Simulation summary

Pb<sub>4</sub>GeSn<sub>3</sub> (space group Cmm2) was studied in DFT-LDA, where its cell volume V equals 567.6 Å³, its number of formula units Z equals 2 and its volume per atom equals 35.48 Å³. GdO<sub>2</sub> (gadolinium oxide) (space group C2/m) was studied in r2SCAN meta-GGA, where its cell volume V (12 atoms) equals 161.4 Å³. CaMgZnSi2 (space group I-4m2) was studied in HISS, where its cell volume V equals 196.2 Å³ and its number of formula units Z equals 2. CeDyS<sub>3</sub> (cerium dysprosium sulfide) (space group Pnma) was studied in r2SCAN meta-GGA, where its cell volume V equals 457.8 Å³ and its number of atoms in the cell equals 20. LaPd<sub>2</sub>Sb (lanthanum palladium antimonide) (space group R-3m) was studied in PET-OMAD-S (machine-learned potential), where its cell volume V (hexagonal axes) equals 261.8 Å³ and its number of formula units Z equals 3. ScLaGeO<sub>5</sub> (space group C2/c) was studied in MACE-MPA-0 (machine-learned potential), where its cell volume V equals 440.7 Å³ and its number of atoms in the cell equals 32. Within DFT (PBEsol), Ba<sub>2</sub>SrMg<sub>6</sub>N<sub>6</sub> (barium strontium magnesium nitride) (space group P-31m) is found to have a cell volume V of 226.9 Å³, a number of formula units Z of 1 and a volume per atom of 15.13 Å³. BeAlRhSe<sub>4</sub> (beryllium aluminum rhodium selenide) (space group Imma) was studied in r2SCAN meta-GGA, where its cell volume V equals 535.1 Å³, its number of atoms in the cell equals 28 and its volume per atom equals 19.11 Å³. Within DFT (PBE), Ba<sub>4</sub>PbTi<sub>5</sub>O<sub>15</sub> (barium lead titanium oxide) (space group P4/mmm) is found to have a cell volume V (25 atoms) of 322.7 Å³ and a volume per atom of 12.91 Å³. Within DFT-LDA, MnP-type NiSi is found to have a cell volume V (Z = 4) of 92.26 Å³. Within r2SCAN meta-GGA, Fr<sub>3</sub>LaP<sub>2</sub>O<sub>8</sub> (space group P-3m1) is found to have a cell volume V (14 atoms) of 273.8 Å³ and a volume per atom of 19.56 Å³. Within r2SCAN meta-GGA, Ag5PaS5 (space group C2/m) is found to have a cell volume V (22 atoms) of 450.1 Å³ and a volume per atom of 20.46 Å³. Within SevenNet-l3i5 (machine-learned potential), Pd<sub>5</sub>AuSb (palladium gold antimonide) (space group P4/mmm) is found to have a cell volume V (7 atoms) of 123.6 Å³. InF<sub>3</sub> (indium fluoride) (space group Imma) was studied in r2SCAN meta-GGA, where its cell volume V equals 257.9 Å³, its number of formula units Z equals 4 and its volume per atom equals 16.12 Å³. Within r²SCAN+D3(BJ), YGeS (space group P4/nmm) is found to have a cell volume V (Z = 2) of 123.6 Å³. Within optB88-vdW, SnGeBi<sub>2</sub>Te<sub>5</sub> (space group R3m) is found to have a cell volume V (hexagonal axes, 27 atoms) of 955.8 Å³.